Simulation summary

Q: What does r2SCAN give for the 99Ru Mössbauer spectrum of Ru2SrBP in I4mm, tetragonal?
A: The Ru Mössbauer isomer shift with respect to ruthenium metal is -0.26 mm/s, the Ru quadrupole coupling constant is 0.95 mm/s, the ruthenium electric field gradient (V_zz) is 12.3 ×10²¹ V/m² and the EFG asymmetry (Ru) is 0.16.

Task: estimate the r2SCAN result for the 99Ru Mössbauer spectrum of Na2Mg2RuH8 in Pbam.
Answer: Ru Mössbauer isomer shift with respect to ruthenium metal -0.19 mm/s, Ru quadrupole coupling constant 0.36 mm/s, ruthenium electric field gradient (V_zz) 4.67 ×10²¹ V/m² and EFG asymmetry (Ru) 0.41

Task: estimate the r2SCAN result for the 99Ru Mössbauer spectrum of Sc5RuIr4 in P4/mmm.
Answer: Ru Mössbauer isomer shift with respect to ruthenium metal -0.13 mm/s, Ru quadrupole coupling constant 0.18 mm/s, ruthenium electric field gradient (V_zz) 2.34 ×10²¹ V/m² and EFG asymmetry (Ru) 0.00

Task: estimate the r2SCAN result for the 99Ru Mössbauer spectrum of La2RuIr3As4 in P-4m2.
Answer: Ru Mössbauer isomer shift with respect to ruthenium metal -0.66 mm/s, Ru quadrupole coupling constant -0.49 mm/s, ruthenium electric field gradient (V_zz) -6.37 ×10²¹ V/m² and EFG asymmetry (Ru) 0.00

Task: estimate the r2SCAN result for the 99Ru Mössbauer spectrum of RuTmGe in Pnma, orthorhombic.
Answer: Ru Mössbauer isomer shift with respect to ruthenium metal -0.35 mm/s, Ru quadrupole coupling constant 0.43 mm/s, ruthenium electric field gradient (V_zz) 5.52 ×10²¹ V/m² and EFG asymmetry (Ru) 0.26

Q: What does r2SCAN give for the 99Ru Mössbauer spectrum of Ir2RuTi3 in P4/mmm, tetragonal?
A: The Ru Mössbauer isomer shift with respect to ruthenium metal is 0.11 mm/s, the Ru quadrupole coupling constant is 0.65 mm/s, the ruthenium electric field gradient (V_zz) is 8.34 ×10²¹ V/m² and the EFG asymmetry (Ru) is 0.00.

Q: What does r2SCAN give for the 99Ru Mössbauer spectrum of SrRuGa2 in R-3m?
A: The Ru Mössbauer isomer shift with respect to ruthenium metal is -0.35 mm/s, the Ru quadrupole coupling constant is 0.18 mm/s, the ruthenium electric field gradient (V_zz) is 2.39 ×10²¹ V/m² and the EFG asymmetry (Ru) is 0.00.

Task: estimate the r2SCAN result for the 99Ru Mössbauer spectrum of AlZnCuRu in Pmmm, orthorhombic.
Answer: Ru Mössbauer isomer shift with respect to ruthenium metal -0.52 mm/s, Ru quadrupole coupling constant 0.18 mm/s, ruthenium electric field gradient (V_zz) 2.30 ×10²¹ V/m² and EFG asymmetry (Ru) 0.58